Calculated properties

compound; symmetry; theory; elongation of the equilibrium shape; flatness of the equilibrium shape; mean surface energy of the equilibrium shape [J/m²]; formation energy of a 5 nm particle [eV per atom]; sphericity of the equilibrium shape
BiSc6Te5; No. 12; r2SCAN+rVV10; 1; 1; 0.58; -1.085; 0.81